Computed values

DFT-r2SCAN run on HfZr2Nb2N5 (hafnium zirconium niobium nitride) (R3m) finished: unit cell volume (hexagonal axes) = 342.5 Å³, number of atoms in the cell = 30
r²SCAN+rVV10 run on C6H4N2Se (P21/c) finished: unit cell volume = 608.4 Å³, number of formula units Z = 4, volume per atom = 11.70 Å³
DFT-PBE run on HfZrSi2O8 (I-4m2) finished: unit cell volume = 264.4 Å³, number of atoms in the cell = 24
DFT-PBEsol run on Re5B6 (rhenium boride) (P63/mmc) finished: unit cell volume (22 atoms) = 221.3 Å³, volume per atom = 10.06 Å³
PET-MAD-S 1.6 (machine-learned potential) run on stannite copper cadmium germanium selenide finished: unit cell volume = 370.5 Å³, number of atoms in the cell = 16, volume per atom = 23.16 Å³
DFT-PBEsol run on Ta-Cu-Pt-Pd compound Ta2CuPtPd12 (I4/mmm) finished: cell volume = 468.0 Å³, number of atoms in the cell = 32
r²SCAN+rVV10 run on Li3SnF6 (R-3) finished: unit cell volume (hexagonal axes) = 736.8 Å³, number of formula units Z = 6
DFT-PBE run on Pb3O2(TeO3) (Cmc21) finished: unit cell volume (Z = 4) = 862.2 Å³, volume per atom = 23.95 Å³